In7 Y1 in #225; DFT (r2SCAN); nearest neighbours (In–In) 3.31 Å; nearest neighbours (Y–In) 3.31 Å
Ca15 Ir4 Ni1 O24 in #3; hybrid DFT (HSE06); sizes of the largest moments within atomic spheres (Ni) 1.69 μB; sizes of the largest moments within atomic spheres (Ir) 0.50 μB